Simulation summary

1. Ru2PdPt9 [P4/mmm], 99Ru Mössbauer spectrum: r²SCAN isomer shift against Ru metal (Ru) -0.41 mm/s, quadrupole coupling (Ru) -0.17 mm/s, field gradient Vzz (Ru) -2.20 ×10²¹ V/m², field gradient's asymmetry (Ru) 0.09
2. Ru2AuGa3 [P4/mmm], 99Ru Mössbauer parameters: r²SCAN isomer shift against Ru metal (Ru) -0.66 mm/s, quadrupole coupling (Ru) 0.04 mm/s, field gradient Vzz (Ru) 0.58 ×10²¹ V/m², field gradient's asymmetry (Ru) 0.00
3. Nb6VRu [I4/mmm], 99Ru Mössbauer parameters: r²SCAN isomer shift against Ru metal (Ru) 0.12 mm/s, quadrupole coupling (Ru) -0.06 mm/s, field gradient Vzz (Ru) -0.74 ×10²¹ V/m², field gradient's asymmetry (Ru) 0.05